Computed values

1. BaCuErSe3 (Cmcm): r2SCAN+rVV10 shifted to the HSE06 gap a-axis refractive index at 589 nm 2.79, refractive index along the b axis at 589 nm 2.70, refractive index for 589 nm light polarised parallel to the c-axis 2.78
2. chalcopyrite BeGeN2, Ge-on-Be antisite, in equilibrium with the phases into which the crystal would decompose: r2SCAN with HSE06 band edges (remark: further charges may be stable) defect formation energy at mid-gap 2.29 eV
3. Ca3Fe6O16Sn2 (Pm): r2SCAN+U energy above the ground-state hull 68 meV/atom, volumetric mass density 5.10 g/cm³, formation energy with SOC -2.088 eV atom⁻¹
4. Ga2O9Y4 (P2_1/c), self-localized hole: r2SCAN energy gain upon self-trapping 0.83 eV, level position above the VBM 2.19 eV, lattice deformation energy 1.36 eV, activation energy for hopping 0.39 eV
5. AuNi6Pt (P4/mmm): r2SCAN net magnetization 0.60 μ_B/atom
6. BeHgSiGeAs4 (P2), 2 + 2 superlattice: HSE06 volumetric mass density 5.808 g/cm³, mean nearest-neighbour (NN) spacing 2.359 Å, lattice parameter a 5.615 Å, cell length b 11.06 Å, lattice constant c 5.615 Å, β (conventional cell) 90.00 °
7. GeSi5W10 (C2), Cu substituting for Si (next to 2 Ge and 8 W), 1 in 10: r2SCAN substitutional energy 0.01 eV
8. Cl7Mo2O2Tl (P-1): r2SCAN+U+rVV10 energy above the ground-state hull 30 meV/atom, volumetric mass density 3.96 g/cm³, formation energy with SOC -1.246 eV atom⁻¹
9. 3R-tungsten diselenide, missing W atom: r2SCAN+rVV10 with HSE06 band edges (remark: further charges may be stable) triple acceptor level (2−/3−) above E_v 1.36 eV, triple acceptor level (2−/3−) below E_c 0.18 eV
10. SrCdO2 (P3121), on the lattice of SrZnO2: PBEsol frequency of the lowest Γ-point optical mode (negative values denote imaginary frequencies) -76.36 cm^-1, mean high-frequency relative permittivity 4.668, polarization-averaged long-wavelength refractive index 2.160, signed birefringence (n_ε − n_ω) -0.002
11. Au2CaSi (Cmcm): r2SCAN, from the Fermi surface ⟨ħω_p⟩ 5.17 eV
12. GeHf2N (P6_3/mmc), +2.4% biaxial strain in the (0001) plane, other dimensions held: HSE06 frequency of the lowest Γ-point optical mode (negative values denote imaginary frequencies) 60.60 cm^-1
13. CuGeLiS3 (P2_1/m): r2SCAN+rVV10 shifted to the HSE06 gap refractive index along the b axis at 589 nm 2.56, index of refraction at 589 nm along a principal axis tilted 32° from a 2.58, n(589 nm) at 37° from c 2.99
14. Al5GePt4 (Cmmm): rMS-RPBEl heat of formation -0.73 eV atom⁻¹
15. B2 ruthenium aluminide (Pm-3m): r2SCAN weighted surface energy of the Wulff shape 2.52 J/m2, flatness of the equilibrium crystal shape 1, elongation of the Wulff shape 1, Wulff shape sphericity Ψ 0.95, energy of formation for a particle 5 nanometres in size -0.449 eV atom⁻¹
16. Mo2N3TiZr6 (C2/m): N12 volume per atom 16.3 Å³/atom
17. Fe4Co3Ni (R-3m), neutral Fe-on-Co antisite (site 2 of 2), 32-atom cell: r2SCAN DOS within ~0.4 eV of E_F 0.691 states/eV per atom, spin polarization around the Fermi energy -61.71 %, total magnetic moment per cell 74.19 μ_B, largest local spin magnetic moment μ_spin 3.110 μ_B
18. LaPd2Zn4 (P42/mnm): r2SCAN average volume of lanthanum atoms by Bader partitioning 21.5 Å³, average volume of palladium atoms by Bader partitioning 21.0 Å³, average volume of zinc atoms by Bader partitioning 14.6 Å³
19. HfNa3Se8Y3 (R-3m): r2SCAN+rVV10 average QTAIM charge of Na 0.86 e, average QTAIM charge of Y 1.97 e, average QTAIM charge of Hf 2.14 e, average QTAIM charge of Se -1.33 e
20. NbO4Sb (Pna2_1): r2SCAN volumetric mass density 5.65 g/cm³, E_compound − E_competing phases -33 meV/atom, cohesion energy 5.67 eV atom⁻¹; vs measured: density = 5.68 g/cm³ (stibiocolumbite, calculated from unit cell, X-ray)
21. KF (100)/c-BN (110) stack: r2SCAN+rVV10 work of separation 0.709 J/m2, minimum distance across the interface d_min 1.52 Å, interface dipole potential -4.19 eV
22. AlH2K (Cmcm): r2SCAN Al–H nearest-neighbor distance 1.67 Å, K–H nearest-neighbor distance 2.76 Å
23. KNiO4Sb (Cm): r2SCAN+U shear modulus of elasticity 37 GPa, modulus of elasticity in tension 95 GPa
24. Ir7Si6Ti4 (Im-3m): r2SCAN ε_2^inter(3 eV) 20, ε_2^inter(5 eV) 11
25. Br4Y (C2/m): r2SCAN+rVV10 shifted to the HSE06 gap optical absorption edge at 1 μm⁻¹ (direct transitions only) 3.37 eV, theoretical absorption onset energy minus bandgap 0.03 eV, optical absorption edge at 10 μm⁻¹ (direct transitions only) 4.81 eV, direct-transition absorption coefficient α(589 nm) 0.00 per μm, photovoltaic efficiency limit of a 0.5 μm film from direct optical transitions 1.1 %
26. Cl2HfTe (R3m): HSE06 volume per atom 22.3 Å³/atom
27. C6H2O2Cl4·3H2O (P-1): r2SCAN+rVV10 theoretical bandgap 3.16 eV
28. EuOsSi2 (P2_1/m): r2SCAN volumetric mass density 8.89 g/cm³, E_compound − E_competing phases -47 meV/atom, cohesion energy 5.57 eV atom⁻¹, total density of states (TDOS) at E_F 0.62 per eV per atom
29. lanthanum oxytelluride (I4/mmm): r2SCAN electronic dielectric permittivity ε_el (r2SCAN meta-GGA) 6.21
30. orthorhombic SiAs2 (Pbam): HSE06 with spin–orbit coupling undoped electrical conductivity over relaxation time at 900 K 0.00077 ×10¹⁸ per Ω m s
31. ZnBeTe2 (Pmn21): r2SCAN+rVV10 and r2SCAN (remark: signs depend on the cell's orientation) piezoelectric coefficient e15 0.04 C/m2, piezoelectric coefficient e24 0.01 C/m2, piezoelectric coefficient e31 0.04 C/m2, piezoelectric coefficient e32 0.05 C/m2, piezoelectric coefficient e33 -0.18 C/m2
32. calcite-type scandium borate (R-3c), Zr substituting for Sc, in the growth that favours it most: r2SCAN with HSE06 band edges (remark: further charges may be stable) ΔE_f(q = +1) with the Fermi energy at the VBM -3.76 eV, ΔE_f(q = 0) with the Fermi energy at the VBM 1.56 eV, ΔE_f(q = -1) with the Fermi energy at the VBM 8.21 eV